Computed values

Calculations on Li2MnAs (F-43m) with PBE yield a volume of the unit cell (16 atoms) of 227.0 Å³ and a volume per atom of 14.19 Å³. Calculations on YAlCO (R-3m) with HSE06 yield a volume of the unit cell (hexagonal axes, Z = 6) of 318.4 Å³.